DFT results

r2SCAN+rVV10 gives Na2TlAsS4 (Pmn21) a unit cell volume (16 atoms) of 396.8 Å³ and a volume per atom of 24.80 Å³.

PBEsol gives Sr2ZrHfO6 (P4mm) a unit cell volume (10 atoms) of 139.8 Å³.

PET-OMAD-S (machine-learned potential) gives La2Sb (I4/mmm) a unit cell volume of 380.5 Å³, a number of formula units Z of 4 and a volume per atom of 31.71 Å³.

PET-MAD-S 1.6 (machine-learned potential) gives SiSbAsO7 (P63) a unit cell volume (Z = 2) of 275.2 Å³.